DFT results

When Sr3LaAs3 (P213) is calculated with r²SCAN+rVV10, the principal component of the electric field gradient at the lanthanum site is -3.39 ×10²¹ V/m², the quadrupole asymmetry parameter for lanthanum is 0.00, the abs(CQ) for La is 16.9 MHz, the highest-frequency La NQR line is 3.62 MHz, the principal component of the electric field gradient at the arsenic site is 5.71 ×10²¹ V/m² and the quadrupole asymmetry parameter for arsenic is 0.15.
We ran DFT-r2SCAN on double perovskite Ba2LuRuO6 and found that its principal component of the electric field gradient at the oxygen site is 5.73 ×10²¹ V/m², its quadrupole asymmetry parameter for oxygen is 0.03, its abs(CQ) for O is 3.55 MHz and its highest-frequency O NQR line is 1.06 MHz.
When orthorhombic Ce3NbO7 (#63) is calculated with r²SCAN+U, the principal component of the electric field gradient at the niobium site is 9.64 ×10²¹ V/m², the quadrupole asymmetry parameter for niobium is 0.52, the abs(CQ) for Nb is 74.6 MHz and the highest-frequency Nb NQR line is 12.2 MHz.
We ran r²SCAN+rVV10 on Nb(PF6)F4 (P-1) and found that its principal component of the electric field gradient at the niobium site is -12.7 ×10²¹ V/m², its quadrupole asymmetry parameter for niobium is 0.22, its abs(CQ) for Nb is 98.5 MHz, its highest-frequency Nb NQR line is 16.4 MHz, its principal component of the electric field gradient at the phosphorus site is -3.22 ×10²¹ V/m² and its quadrupole asymmetry parameter for phosphorus is 0.56.
We ran r²SCAN+rVV10 on triclinic C15H13Cl2NOS (#2) and found that its principal component of the electric field gradient at the oxygen site is -16.4 ×10²¹ V/m², its quadrupole asymmetry parameter for oxygen is 0.02, its abs(CQ) for O is 10.1 MHz, its highest-frequency O NQR line is 3.04 MHz, its principal component of the electric field gradient at the nitrogen site is -10.0 ×10²¹ V/m² and its quadrupole asymmetry parameter for nitrogen is 0.05.
When TlAlCr2O8 (C2/m) is calculated with DFT-r2SCAN, the principal component of the electric field gradient at the chromium site is 0.71 ×10²¹ V/m², the quadrupole asymmetry parameter for chromium is 0.69, the abs(CQ) for Cr is 2.58 MHz and the highest-frequency Cr NQR line is 1.39 MHz.
We ran DFT-r2SCAN on Cu4Al (P213) and found that its principal component of the electric field gradient at the aluminum site is 0.46 ×10²¹ V/m², its quadrupole asymmetry parameter for aluminum is 0.00, its abs(CQ) for Al is 1.62 MHz and its highest-frequency Al NQR line is 0.485 MHz.
When Ca2Y3S6 (C2/m) is calculated with DFT-r2SCAN, the principal component of the electric field gradient at the calcium site is -0.34 ×10²¹ V/m², the quadrupole asymmetry parameter for calcium is 0.18, the abs(CQ) for Ca is 0.335 MHz and the highest-frequency Ca NQR line is 0.072 MHz.
We ran DFT-r2SCAN on monoclinic Ba2Pt2Au (#15) and found that its principal component of the electric field gradient at the barium site is 9.96 ×10²¹ V/m², its quadrupole asymmetry parameter for barium is 0.55, its abs(CQ) for Ba is 56.8 MHz and its highest-frequency Ba NQR line is 29.8 MHz.
When trigonal Hf2Rh3Sn (#164) is calculated with DFT-r2SCAN, the principal component of the electric field gradient at the hafnium site is 8.89 ×10²¹ V/m², the quadrupole asymmetry parameter for hafnium is 0.00, the abs(CQ) for Hf is 725 MHz, the highest-frequency Hf NQR line is 155 MHz, the principal component of the electric field gradient at the tin site is -2.84 ×10²¹ V/m² and the quadrupole asymmetry parameter for tin is 0.00.
When rhombohedral LaNiCuZn (#160) is calculated with DFT-r2SCAN, the principal component of the electric field gradient at the lanthanum site is -6.68 ×10²¹ V/m², the quadrupole asymmetry parameter for lanthanum is 0.00, the abs(CQ) for La is 33.3 MHz, the highest-frequency La NQR line is 7.13 MHz, the principal component of the electric field gradient at the nickel site is 6.08 ×10²¹ V/m² and the quadrupole asymmetry parameter for nickel is 0.00.
When tetragonal DyRh2B2C (#139) is calculated with DFT-r2SCAN, the principal component of the electric field gradient at the rhodium site is 12.8 ×10²¹ V/m², the quadrupole asymmetry parameter for rhodium is 0.00, the principal component of the electric field gradient at the boron site is -1.47 ×10²¹ V/m², the quadrupole asymmetry parameter for boron is 0.00, the abs(CQ) for B is 1.45 MHz and the highest-frequency B NQR line is 0.724 MHz.
When N2H7I (Pbcn) is calculated with r²SCAN+rVV10, the principal component of the electric field gradient at the nitrogen site is -4.79 ×10²¹ V/m², the quadrupole asymmetry parameter for nitrogen is 0.03, the abs(CQ) for N is 2.37 MHz, the highest-frequency N NQR line is 1.79 MHz, the principal component of the electric field gradient at the iodine site is -4.58 ×10²¹ V/m² and the quadrupole asymmetry parameter for iodine is 0.05.
When monoclinic PdTiSe2 (#12) is calculated with r²SCAN+rVV10, the principal component of the electric field gradient at the titanium site is 2.53 ×10²¹ V/m², the quadrupole asymmetry parameter for titanium is 0.18, the abs(CQ) for Ti is 15.1 MHz and the highest-frequency Ti NQR line is 3.23 MHz.
We ran DFT-r2SCAN on tetragonal LuBi2O4Cl (#123) and found that its principal component of the electric field gradient at the lutetium site is -3.36 ×10²¹ V/m², its quadrupole asymmetry parameter for lutetium is 0.00, its abs(CQ) for Lu is 284 MHz, its highest-frequency Lu NQR line is 60.8 MHz, its principal component of the electric field gradient at the bismuth site is -27.3 ×10²¹ V/m² and its quadrupole asymmetry parameter for bismuth is 0.00.
When rhombohedral AuBi2As (#166) is calculated with r²SCAN+rVV10, the principal component of the electric field gradient at the bismuth site is -2.81 ×10²¹ V/m², the quadrupole asymmetry parameter for bismuth is 0.00, the abs(CQ) for Bi is 28.7 MHz, the highest-frequency Bi NQR line is 4.78 MHz, the principal component of the electric field gradient at the arsenic site is 0.55 ×10²¹ V/m² and the quadrupole asymmetry parameter for arsenic is 0.00.